| Compound | Symmetry | Method | Unit-cell volume (12 atoms) [Å³] |
|---|---|---|---|
| CaAgInSe3 | Cm | r²SCAN+rVV10 | 359.4 |